Simulation summary

| crystal | symmetry | method | remark | magnetic moment per formula unit [μB] |
|---|---|---|---|---|
| orthorhombic IrRh2Ba2B2 | Cmcm | r²SCAN | - | 0.00 |
| tetragonal Zn2Mg | I41/amd | r²SCAN | - | 0.00 |
| K4(OCN)Br3 | Pnma | SCAN | - | 0.00 |
| AgNi5 | Pmmm | WC | another spin order may be lower | 2.95 |
| tetragonal MgBaGe | P4/nmm | r²SCAN | - | 0.00 |
| tetragonal FePt (iron platinum) | P4/nmm | PBEsol | - | 3.04 |
| MgCd2Se3 | Imm2 | r²SCAN | - | 0.00 |
| triclinic V14Se3S33 | P1 | r2SCAN+rVV10 | the magnetic order is undecided | 0.00 |
| triclinic Re8CuTe8Se8Cl31 | P1 | HSE06+D3 | - | 0.00 |
| monoclinic RuSnTe | P21/c | r2SCAN+rVV10 | - | 0.00 |
| antiperovskite InNd3C | - | r²SCAN | 4f moments left out | 0.00 |
| monoclinic Fe12CN2 | C2/c | r²SCAN | - | 30.6 |
| stannite Cu2CdSiTe4 | I-42m | HSE06 | - | 0.00 |
| triclinic NbMn2MgO6 | P1 | optPBE-vdW | another spin order may be lower | 1.0 |
| rhombohedral W2PbTl2O8 | R-3m | r2SCAN+rVV10 | - | 0.00 |
| WVS2Se2 | P3m1 | revTPSS | another spin order may be lower | 0.86 |